First-principles data

| Crystal | Space group | Theory | Result |
|---|---|---|---|
| C1 Ge3 Sn2 | #8 | DFT (PBEsol) | unit cell volume (Z = 2) 262.7 Å³; volume per atom 21.89 Å³ |
| CdGeP2 chalcopyrite | - | vdW-DF-cx | volume of the conventional unit cell (16 atoms) 367.3 Å³ |
| In1 La3 O6 | #36 | r2SCAN meta-GGA | volume of the conventional unit cell 658.4 Å³; number of atoms in the cell 40 |
| Ga2 In1 O6 Sc1 | #8 | SevenNet-l3i5 (machine-learned potential) | unit cell volume (20 atoms) 248.8 Å³ |